First-principles data

Within PBEsol+DMFT, VAu4 (C2/m) (+1% biaxial strain in the (100) plane) is found to have a largest long-lived d-shell local moment in the paramagnetic state of 2.825 μ_B and a maximum equal-time d-shell moment of 3.129 μ_B.